r²SCAN+U gives TiCoMg30O32 (space group No. 123) a MFP above which phonons contribute half of κ_L at 300 K from the Boltzmann transport equation with r²SCAN+U of 235.8 nm, a four-phonon contribution to the total scattering rate of heat-carrying phonons at 300 K (BTE, r2SCAN+U) of 3.0 % and a relative increase in r²SCAN+U κ_ph at T = 300 K with isotope scattering switched off of 3.3 %.

r²SCAN+U predicts that ilmenite-type manganese metastannate (space group No. 148) has a MFP above which phonons contribute half of κ_L at 300 K from the Boltzmann transport equation with r²SCAN+U of 59.2 nm and a four-phonon contribution to the total scattering rate of heat-carrying phonons at 300 K (BTE, r2SCAN+U) of 7.0 %.